Calculated properties

## Zn2HfTiN4 (Pc)
r2SCAN results
net magnetisation: 0.00 μB per formula unit

## Al4Sb2O9 (P-3)
r2SCAN results
net magnetic moment: 0.00 μB per formula unit

## PoTe (P3221)
r2SCAN+rVV10 results
magnetic moment: 0.00 μB per formula unit

## half-Heusler MgPtSn
PBE results
magnetic moment per formula unit: 0.00 μB